First-principles data

At the r²SCAN level, Ta$_{3}$Ru (space group #123) (remark: metallic, and in good metals electrons carry most of the heat) shows an electronic thermal conductivity by Wiedemann Franz at 300 K of 90 W/(m K), a bulk over shear modulus of 2.33, a longitudinal sound speed of 4.88 km/s, a transverse sound speed of 2.55 km/s, a mean sound speed of 2.85 km/s, a Debye temperature of 331 K and a minimum lattice thermal conductivity of 0.85 W/(m K).
At the r2SCAN+rVV10 level, a rhombohedral RbNdS$_{2}$(10$\bar{1}$4)/tetragonal InGaAs$_{2}$(100) [zincblende (110)] junction shows a work of separation of 0.57 J/m², a shortest distance across of 2.65 Å and an interface dipole of -1.32 eV.
According to LDA, 2H-vanadium disulfide has a net magnetic moment of 0.0 μB per atom.
According to r²SCAN, YTiN2 (space group P1) has a formation energy of -1.9 eV per atom.
According to PBEsol, Nb$_{4}$CoSi(102) (space group #124) (NSP calculation) has a surface energy of 2.8 J/m².
According to r²SCAN, AuCdSb (space group #216) has a colour CIELAB (L*) of 78, a colour CIELAB (a*) of -2, a colour CIELAB (b*) of -11 and a colour CIELAB (C*) of 11.
At the r2SCAN+U+rVV10 level, C4H14N2O10S2V (space group P-1) shows a field gradient Vzz (V) of 5.01 ×10²¹ V/m², a field gradient's asymmetry (V) of 0.10, a quadrupole coupling size (V) of 6.30 MHz and a highest NQR line (V) of 1.35 MHz.
At the r2SCAN+U level, CrVMoO$_{6}$ (space group #102) shows a bulk over shear modulus of 2.01, a longitudinal sound speed of 8.83 km/s, a transverse sound speed of 4.83 km/s, a mean sound speed of 5.38 km/s, a Debye temperature of 736 K and a minimum lattice thermal conductivity of 2.2 W/(m K).
At the r²SCAN level, Sc$_{5}$Ge$_{3}$S (space group #193) shows a plasma energy of 1.7 eV, a root mean square Fermi speed of 0.19 ×10⁶ m/s, a coupling weighted logarithmic mean phonon energy of 20 meV, a coupling weighted root mean square phonon energy of 24 meV, a lambda times mean square phonon energy of 140 meV² and a phonon energy below which half of lambda lies of 22 meV.
According to HSE12, Ba$_{2}$LaBiO$_{6}$ (space group #12) has a lowest optical phonon at the zone centre (negative if imaginary) of 55.27 cm⁻¹.
At the r2SCAN + spin-orbit coupling level, hole-type charge carriers in MnAlSi (space group #62) (remark: The undoped crystal's own electrons and holes change the coefficient by 10 μV/K or more up to 10¹⁸ per cm³ at 600 K and up to 10¹⁹ at 900 K, and the second set's often at heavier doping and lower temperature too. Those values, of which some even have their sign reversed, hang on the gap, and on giving electrons and holes the same relaxation time) shows a highest power factor over relaxation time (300 K) of 14 ×10¹⁰ W/(m K² s), a highest power factor over relaxation time (600 K) of 27 ×10¹⁰ W/(m K² s) and a highest power factor over relaxation time (900 K) of 47 ×10¹⁰ W/(m K² s).
At the r²SCAN level, Pd8CuGe2 (space group Immm) shows a formation energy of -0.3 eV per atom.
At the r2SCAN+U level, trigonal Li2UF6 (space group P-31m) shows an electrons per atom (filled shells, U 6d) of 1.1, a band centre from the valence band top (filled shells, U 6d) of -5.72 eV, an electrons per atom (filled shells, U 5f) of 2.6, a band centre from the valence band top (filled shells, U 5f) of -1.15 eV, an electrons per atom (filled shells, F 2p) of 5.6 and a band centre from the valence band top (filled shells, F 2p) of -4.84 eV.
At the r2SCAN with HSE06 band edges level, a lanthanum-on-lithium antisite (La$_{Li}$) in Li$_{5}$La$_{5}$Si$_{4}$N$_{12}$ (space group #117) (lattice site 8i, frac. coords [0.12, 0.29, 0.14]) (remark: further charges may be stable) shows a unpaired electrons (charge +2) of 0.00 and a unpaired electrons (charge +1) of 1.
According to r2SCAN+rVV10 with HSE06 band edges, a vanadium self-interstitial in beta-vanadium(V) oxide (space group #11) has an emission width at 300 K (hole capture at charge +4) of 0.60 eV.
At the r2SCAN+U level, Ba$_{4}$CaMn$_{2}$MoO$_{12}$ (space group #160) shows a largest spin moment within a sphere of 2.54 μB.
At the PBE0 level, N on O's site in rutile GeO2 (space group P42/mnm) (remark: N_O(+5) can rearrange into a lower defect; N_O(+5) may not be converged; the host may rearrange around N_O(+4); the host may rearrange around N_O(+5)) shows a transition level above valence band (+5/+4) of 0.61 eV.
At the r²SCAN level, Y$_{6}$MgCo$_{2}$ (space group #71) shows a states at the Fermi level per eV per atom of its element (Y 4d) of 1.02 and a states at the Fermi level per eV per atom of its element (Co 3d) of 0.70.
According to r2SCAN+rVV10, Cs$_{2}$MgPbSe$_{4}$ (space group #121) has a mean electron effective mass of 1.04 electron masses.
At the r2SCAN+rVV10 level, NaBaSbSe$_{3}$ (space group #14) shows an energy above hull of 0.0 meV/atom, a cohesive energy of 3.68 eV/atom, a density of 4.77 g/cm³ and a formation energy with spin-orbit coupling of -1.300 eV/atom.
At the r²SCAN level, Mg$_{2}$NiPdGa$_{4}$ (space group #38) shows a bulk modulus of 94 GPa.
At the r2SCAN+rVV10 level, a neutral zinc vacancy (V$_{Zn}$) in Ag$_{2}$ZnSnTe$_{3}$S (space group #8) shows a change of the net moment by a vacancy of 0.00 μB.
At the r²SCAN level, SrS4O13 (space group C2/c) shows a mean Bader charge (Sr) of 1.79 e, a mean Bader charge (S) of 3.93 e and a mean Bader charge (O) of -1.35 e.
At the HSE06 level, TlHg$_{6}$Se$_{4}$Br$_{5}$ (space group #87) shows a calculated band gap of 2.6 eV.
At the r²SCAN level, LaPdAl$_{2}$(001) (space group #63) (Al-terminated, with LaPd beneath) shows a surface energy of 1.4 J/m².
According to PET-OMat-S (machine-learned potential), TaNb$_{5}$C$_{3}$S$_{6}$ (space group #8) (remark: doubtful: it includes the strain energy of another functional's geometry) has a formation energy of -0.9 eV per atom.
At the MACE-MPA-0 (machine-learned potential) level, Hf$_{5}$InPt$_{4}$ (space group #12) shows a volume of 21 Å³ per atom.
According to r²SCAN, SrMg$_{2}$CrN$_{4}$ (space group #31) (evaluated at temperature T = 600 K) has a frequency below which heat is carried in 100 nm grains (50%) of 71 cm-1 and a frequency below which heat is carried in 100 nm grains (90%) of 273 cm-1.
At the HSE06 level, Ac$_{3}$WO$_{7}$ (space group #63) shows a sizes of the largest moments within atomic spheres (W) of 0.44 μB.
According to r²SCAN, Ni$_{6}$Ge$_{2}$Sb (space group #189) has a plasma frequency of 4.04 eV, a rms Fermi velocity of 4.97 ×10⁵ m/s, a resistivity times mean free path of 15.7 ×10⁻¹⁶ Ω m², a lowest plasma frequency of 3.92 eV, a highest plasma frequency of 4.26 eV and a resistivity times mean free path along best axis of 13.6 ×10⁻¹⁶ Ω m².
According to r2SCAN+rVV10, AgBiP2S6 (space group P-1) has a vibrational free energy (50 K) of 43 meV/atom, a vibrational free energy (100 K) of 39 meV/atom, a vibrational free energy (200 K) of 21 meV/atom, a vibrational free energy (298 K) of -7 meV/atom, a vibrational free energy (600 K) of -131 meV/atom and a vibrational free energy (1000 K) of -354 meV/atom.
According to r2SCAN shifted to the HSE06 gap, Na$_{2}$Si$_{3}$P$_{3}$ (space group #12) has a refractive index at long wavelengths of 2.80, an electronic permittivity of 7.85, a refractive index at 589 nm of 3.15, a birefringence at long wavelengths of 0.293, a birefringence at 589 nm of 0.369 and an onset of direct absorption at 1 per μm of 2.23 eV.